First-principles data

We ran linear response in PBEsol on hexagonal Sc2Ru12P7 (space group P-6, #174) and found that its electron-phonon coupling constant λ is 0.44.